monoclinic NbP<sub>2</sub>O<sub>7</sub> [#4] | r2SCAN | vibrational entropy (50 K): 12 J/(mol K) | vibrational entropy (100 K): 41 J/(mol K) | vibrational entropy (200 K): 103 J/(mol K) | vibrational entropy (298 K): 159 J/(mol K) | vibrational entropy (600 K): 289 J/(mol K) | vibrational entropy (1000 K): 404 J/(mol K)
Ag6(AsF6)F6 [R-3] | r2SCAN | vibrational entropy (50 K): 137 J/(mol K) | vibrational entropy (100 K): 287 J/(mol K) | vibrational entropy (200 K): 513 J/(mol K) | vibrational entropy (298 K): 673 J/(mol K) | vibrational entropy (600 K): 980 J/(mol K) | vibrational entropy (1000 K): 1218 J/(mol K)
rhombohedral MoTeS [#160] | r2SCAN+rVV10 | vibrational entropy (50 K): 7.2 J/(mol K) | vibrational entropy (100 K): 24.9 J/(mol K) | vibrational entropy (200 K): 59.1 J/(mol K) | vibrational entropy (298 K): 84.6 J/(mol K) | vibrational entropy (600 K): 134.1 J/(mol K) | vibrational entropy (1000 K): 171.6 J/(mol K)
NbS4 [C2/c] | r2SCAN+rVV10 | vibrational entropy (50 K): 14.0 J/(mol K) | vibrational entropy (100 K): 39.0 J/(mol K) | vibrational entropy (200 K): 89.0 J/(mol K) | vibrational entropy (298 K): 129.0 J/(mol K) | vibrational entropy (600 K): 209.0 J/(mol K) | vibrational entropy (1000 K): 271.0 J/(mol K)
rhombohedral EuCa<sub>3</sub>Br<sub>8</sub> [#166] | r2SCAN+rVV10 | vibrational entropy (50 K): 97 J/(mol K) | vibrational entropy (100 K): 229 J/(mol K) | vibrational entropy (200 K): 409 J/(mol K) | vibrational entropy (298 K): 523 J/(mol K) | vibrational entropy (600 K): 730 J/(mol K) | vibrational entropy (1000 K): 881 J/(mol K)
rhombohedral ThSc<sub>3</sub>Rb<sub>3</sub>Te<sub>8</sub> [#166] | r2SCAN+rVV10 | vibrational entropy (50 K): 125 J/(mol K) | vibrational entropy (100 K): 298 J/(mol K) | vibrational entropy (200 K): 530 J/(mol K) | vibrational entropy (298 K): 672 J/(mol K) | vibrational entropy (600 K): 930 J/(mol K) | vibrational entropy (1000 K): 1120 J/(mol K)
triclinic SrZnMnP<sub>2</sub>O<sub>8</sub> [#2] | r2SCAN+U | vibrational entropy (50 K): 18 J/(mol K) | vibrational entropy (100 K): 68 J/(mol K) | vibrational entropy (200 K): 165 J/(mol K) | vibrational entropy (298 K): 246 J/(mol K) | vibrational entropy (600 K): 426 J/(mol K) | vibrational entropy (1000 K): 578 J/(mol K)
Au3SnP7 [P21/m] | r2SCAN | vibrational entropy (50 K): 47 J/(mol K) | vibrational entropy (100 K): 120 J/(mol K) | vibrational entropy (200 K): 241 J/(mol K) | vibrational entropy (298 K): 331 J/(mol K) | vibrational entropy (600 K): 509 J/(mol K) | vibrational entropy (1000 K): 647 J/(mol K)
tetragonal GaInZnSe<sub>4</sub> [#82] | r2SCAN+rVV10 | vibrational entropy (50 K): 37.1 J/(mol K) | vibrational entropy (100 K): 98.7 J/(mol K) | vibrational entropy (200 K): 195.3 J/(mol K) | vibrational entropy (298 K): 259.7 J/(mol K) | vibrational entropy (600 K): 378.7 J/(mol K) | vibrational entropy (1000 K): 466.9 J/(mol K)
rhombohedral In<sub>2</sub>CaAs<sub>2</sub> [#166] | r2SCAN+rVV10 | vibrational entropy (50 K): 26.0 J/(mol K) | vibrational entropy (100 K): 73.0 J/(mol K) | vibrational entropy (200 K): 144.5 J/(mol K) | vibrational entropy (298 K): 191.0 J/(mol K) | vibrational entropy (600 K): 276.5 J/(mol K) | vibrational entropy (1000 K): 339.5 J/(mol K)
monoclinic PdAgF<sub>3</sub> [#11] | r2SCAN | vibrational entropy (50 K): 22.5 J/(mol K) | vibrational entropy (100 K): 58.0 J/(mol K) | vibrational entropy (200 K): 114.5 J/(mol K) | vibrational entropy (298 K): 156.0 J/(mol K) | vibrational entropy (600 K): 236.5 J/(mol K) | vibrational entropy (1000 K): 299.0 J/(mol K)
Mg2MnHfO6 [R3] | r2SCAN+U | vibrational entropy (50 K): 6 J/(mol K) | vibrational entropy (100 K): 27 J/(mol K) | vibrational entropy (200 K): 93 J/(mol K) | vibrational entropy (298 K): 158 J/(mol K) | vibrational entropy (600 K): 305 J/(mol K) | vibrational entropy (1000 K): 426 J/(mol K)